Computed values

compound; symmetry; theory; CBM effective mass [m_0]
SrHOBr; P6_3mc, no. 186; r2SCAN; 0.36